Computed values

NiAs-type lanthanum monoiodide, face: (0 0 1) by r2SCAN+rVV10 → share of the equilibrium shape on {0001} 12 %